Computed values

Compound & Space group & Theory & Remark & Bulk over shear modulus & Longitudinal sound speed [km/s] & Transverse sound speed [km/s] & Mean sound speed [km/s] & Debye temperature [K] & Minimum lattice thermal conductivity [W/(m K)] \\
\hline
strontium magnesium tin sulfide Sr2MgSnS5 & Cmc21 & r2SCAN & - & 1.86 & 4.51 & 2.53 & 2.81 & 290 & 0.64 \\
titanium tin selenide TiSnSe & P4/nmm & r2SCAN & metallic, and in good metals electrons carry most of the heat & 2.49 & 4.61 & 2.36 & 2.64 & 288 & 0.70 \\
barium bismuth oxide Ba6Bi3O2 & I4/mmm & r2SCAN+rVV10 & metallic, and in good metals electrons carry most of the heat & 2.49 & 2.93 & 1.50 & 1.68 & 151 & 0.30 \\
intermetallic Sr2Pt3AgAl4 & P-4m2 & r2SCAN & metallic, and in good metals electrons carry most of the heat & 3.87 & 4.02 & 1.76 & 1.99 & 218 & 0.57 \\
Sr2Ti6O11N2 & Cm & r2SCAN & - & 2.27 & 7.37 & 3.89 & 4.34 & 557 & 1.6 \\
InGeSbO6 & P42nm & r2SCAN & - & 2.05 & 7.24 & 3.94 & 4.39 & 585 & 1.7 \\
BaSrSb4 & Pm & r2SCAN+rVV10 & metallic, and in good metals electrons carry most of the heat & 2.04 & 3.17 & 1.73 & 1.93 & 178 & 0.35 \\
Sb4SiTe7 & P-3m1 & r2SCAN+rVV10 & - & 1.45 & 3.22 & 1.93 & 2.14 & 202 & 0.40 \\
barium strontium palladium arsenide BaSrPd2As4 & Amm2 & r2SCAN & metallic, and in good metals electrons carry most of the heat & 2.54 & 4.09 & 2.08 & 2.33 & 244 & 0.57 \\
intermetallic NbNiAuAl & P4mm & r2SCAN & metallic, and in good metals electrons carry most of the heat & 3.07 & 4.92 & 2.35 & 2.64 & 320 & 0.89 \\
CdGa4As4S & R3m & r2SCAN & - & 1.75 & 4.87 & 2.77 & 3.08 & 322 & 0.71 \\
BaAu2Te2S6 & P-1 & r2SCAN+rVV10 & - & 1.98 & 1.91 & 1.05 & 1.17 & 111 & 0.23 \\
Er2MgSe4 & Fd-3m & r2SCAN+rVV10 & - & 2.79 & 3.89 & 1.92 & 2.15 & 213 & 0.48 \\
Pd5Ge2 & C2/c & r2SCAN & metallic, and in good metals electrons carry most of the heat & 5.92 & 4.10 & 1.52 & 1.73 & 207 & 0.64 \\
calcium yttrium indium nitride CaY2InN & P4/mmm & r2SCAN & metallic, and in good metals electrons carry most of the heat & 1.22 & 5.74 & 3.59 & 3.96 & 417 & 0.90 \\
intermetallic LaPt2Sn2 & P21/m & r2SCAN & metallic, and in good metals electrons carry most of the heat & 5.15 & 3.62 & 1.42 & 1.61 & 169 & 0.45 \\
C22H30O4S2Si2 & P-1 & r2SCAN+rVV10 & - & 2.32 & 3.74 & 1.96 & 2.19 & 304 & 0.93 \\
V3MoMn2 & P4/mmm & r2SCAN & metallic, and in good metals electrons carry most of the heat & 1.27 & 5.94 & 3.69 & 4.06 & 506 & 1.3 \\
LaYCu2O2S2 & P4mm & r2SCAN & - & 2.58 & 4.93 & 2.49 & 2.79 & 330 & 0.87 \\
intermetallic Sr2Pd6Bi & C2/m & r2SCAN & metallic, and in good metals electrons carry most of the heat & 3.83 & 3.66 & 1.61 & 1.82 & 197 & 0.51 \\
intermetallic La3CuAl3Sn2 & P-62m & r2SCAN & metallic, and in good metals electrons carry most of the heat & 1.98 & 4.29 & 2.36 & 2.63 & 268 & 0.59 \\
Ba3Pd4Sn2 & C2/m & r2SCAN & metallic, and in good metals electrons carry most of the heat & 2.99 & 3.28 & 1.58 & 1.77 & 175 & 0.40 \\
intermetallic La4CoCu & P21/m & r2SCAN & metallic, and in good metals electrons carry most of the heat & 2.53 & 2.77 & 1.41 & 1.58 & 154 & 0.33 \\
Ru5GaGe4 & P4/mmm & r2SCAN & metallic, and in good metals electrons carry most of the heat & 3.52 & 5.50 & 2.49 & 2.81 & 351 & 1.0 \\